First-principles data

Sn2Pt3Rh (Pmc21) was studied in r²SCAN, where its energy above hull equals 77 meV/atom, its cohesive energy equals 5.22 eV/atom, its states at Fermi level equals 0.32 per eV per atom, its unenhanced Sommerfeld coefficient equals 4.56 mJ/(mol K²), its density equals 15.17 g/cm³ and its formation energy with spin-orbit coupling equals -0.343 eV/atom.
Within r²SCAN, Bi2Li6O7 (P21/c) is found to have an energy above hull of 44 meV/atom, a cohesive energy of 3.95 eV/atom, a states at Fermi level of 0.02 per eV per atom, an unenhanced Sommerfeld coefficient of 0.8 mJ/(mol K²), a density of 5.46 g/cm³ and a formation energy with spin-orbit coupling of -1.622 eV/atom.
Within r2SCAN+rVV10, SnIn2NiTe (P4/mmm) is found to have an energy above hull of 139 meV/atom, a cohesive energy of 3.40 eV/atom, a states at Fermi level of 0.22 per eV per atom, an unenhanced Sommerfeld coefficient of 2.60 mJ/(mol K²), a density of 7.20 g/cm³ and a formation energy with spin-orbit coupling of -0.165 eV/atom.
Within r²SCAN, WVTa (Imma) is found to have an energy above hull of 12 meV/atom, a cohesive energy of 7.01 eV/atom, a states at Fermi level of 0.44 per eV per atom, an unenhanced Sommerfeld coefficient of 3.09 mJ/(mol K²), a density of 14.31 g/cm³ and a formation energy with spin-orbit coupling of -0.138 eV/atom.
Co5YGe3 (Cmcm) was studied in r²SCAN, where its energy above hull equals 82 meV/atom, its cohesive energy equals 4.63 eV/atom, its states at Fermi level equals 0.47 per eV per atom, its unenhanced Sommerfeld coefficient equals 9.90 mJ/(mol K²) and its density equals 7.62 g/cm³.
CsYbAlSe3 (Cmcm) was studied in r2SCAN+rVV10, where its energy above hull equals 63 meV/atom, its cohesive energy equals 4.11 eV/atom, its states at Fermi level equals 0.26 per eV per atom, its unenhanced Sommerfeld coefficient equals 3.72 mJ/(mol K²), its density equals 5.20 g/cm³ and its formation energy with spin-orbit coupling equals -1.617 eV/atom.
Within r²SCAN, RhSrPF (P4/nmm) is found to have an energy above hull of 7 meV/atom, a cohesive energy of 5.15 eV/atom, a states at Fermi level of 0.31 per eV per atom, an unenhanced Sommerfeld coefficient of 2.88 mJ/(mol K²) and a density of 5.70 g/cm³.
Cu3Au3Zn2 (Immm) was studied in r²SCAN, where its energy above hull equals 21 meV/atom, its cohesive energy equals 3.23 eV/atom, its states at Fermi level equals 0.23 per eV per atom, its unenhanced Sommerfeld coefficient equals 4.32 mJ/(mol K²), its density equals 13.23 g/cm³ and its formation energy with spin-orbit coupling equals -0.130 eV/atom.